Simulation summary

HSE06+BSE gives C₄H₅BrN₂O in P1̄ a binding energy E_b of the lowest-energy direct exciton of 1.734 eV, a lowest bright exciton energy of 3.832 eV and a n_BSE(589 nm) of 1.818.

HSE06+BSE predicts that RbMgH3 in R-3m has a binding energy E_b of the lowest-energy direct exciton of 0.581 eV and a n_BSE(589 nm) of 2.038.

HSE06+BSE predicts that NaBO2 in Cmc21 (+1.5% uniaxial strain along [010]) has a binding energy E_b of the lowest-energy direct exciton of 1.362 eV, a lowest bright exciton energy of 4.607 eV and a n_BSE(589 nm) of 1.584. In experiments on unstrained NaBO2 (R-3c), the refractive index is 1.57 (at 589 nm, middle principal value).

HSE06+BSE gives CsAuF₆ in R3̄ (-3% isotropic strain within the (101̄0) plane) a binding energy E_b of the lowest-energy direct exciton of 4.267 eV.

HSE06+BSE predicts that M'-type LuTaO₄ (remark: doubtful) has a binding energy E_b of the lowest-energy direct exciton of 1.081 eV, a lowest bright exciton energy of 5.203 eV and a n_BSE(589 nm) of 2.196.

HSE06+BSE predicts that Mg2ZrO4 in Imma has a binding energy E_b of the lowest-energy direct exciton of 1.149 eV, a lowest bright exciton energy of 4.642 eV and a n_BSE(589 nm) of 1.902.

HSE06+BSE predicts that Xe in Im3̄m (pressurized to 1.5 GPa) has a binding energy E_b of the lowest-energy direct exciton of 0.895 eV, a lowest bright exciton energy of 6.580 eV and a n_BSE(589 nm) of 1.767. As measured, Xe (fcc, Fm-3m) at ambient pressure has an exciton binding energy of 1.02 eV (Wannier series Rydberg from n>1 states; n=1 exciton deviates, exciton series spectra). As measured, Xe (solid, Fm-3m) at ambient pressure has a refractive index of 1.485 (at 589 nm, 80 K).

HSE06+BSE gives Si₃TeO₈ in C2 (keeping the TeSe₃O₈ lattice) a binding energy E_b of the lowest-energy direct exciton of 1.812 eV, a lowest bright exciton energy of 2.612 eV and a n_BSE(589 nm) of 1.798.

HSE06+BSE predicts that AsCl₅ in P6₃/mmc (keeping the SbCl₅ lattice) has a binding energy E_b of the lowest-energy direct exciton of 2.394 eV.

HSE06+BSE predicts that NaCaP in F4̄3m has a binding energy E_b of the lowest-energy direct exciton of 0.352 eV.